{"formula": "GaAlNSb", "sg": "Cc", "xc": "MACE-MPA-0 (machine-learned potential)", "unit cell volume [Å³]": 296.3, "number of formula units Z": 4, "volume per atom [Å³]": 18.52}
{"formula": "MnFe8Ni3", "sg": "Pmmm", "xc": "r²SCAN", "unit cell volume (Z = 1) [Å³]": 140.5, "volume per atom [Å³]": 11.71}
{"formula": "RuNiGe2", "sg": "P21", "xc": "r²SCAN+rVV10", "unit cell volume [Å³]": 106.2, "number of formula units Z": 2}
{"formula": "barium ruthenium oxide Ba4Ru3O10", "sg": "Cmce, No. 64", "xc": "PBE+D3", "unit cell volume [Å³]": 999.6, "number of atoms in the cell": 68, "volume per atom [Å³]": 14.70}